Computed values

At the MN12-SX level, ordered PbS0.25Se0.5Te0.25 in Cmme (remark: doubtful) shows an extinction coefficient at 589 nm of 0.638.